Computed values

Task: estimate the HSE06 hybrid DFT result for C substituting for N in InAl7N8 (Cm, no. 8) (site 2a: 0.28 0 0.67).
Answer: (+1/+3) level relative to the valence band maximum 0.30 eV, (+1/+3) level's depth below the conduction band minimum 4.25 eV, (0/+1) level relative to the valence band maximum 0.41 eV, (0/+1) level's depth below the conduction band minimum 4.14 eV, (-1/0) level relative to the valence band maximum 1.59 eV and (-1/0) level's depth below the conduction band minimum 2.96 eV

Q: What does DD-RSH-CAM give for a vacancy on the Bi sublattice in Ba2MgBi2 (Cmc21, no. 36) (site 4a: 0 0.44 0.79)?
A: The (+1/+2) level relative to the valence band maximum is 0.47 eV, the (+1/+2) level's depth below the conduction band minimum is 0.59 eV, the (0/+1) level relative to the valence band maximum is 1.00 eV and the (0/+1) level's depth below the conduction band minimum is 0.06 eV.